First-principles data

At4 Ba4 Cl3 F1 (space group I$\bar{4}$2m) by rVV10 → calculated band gap 3.17 eV
KBaHgAs (space group F-43m) by HSE06 → calculated band gap 1.11 eV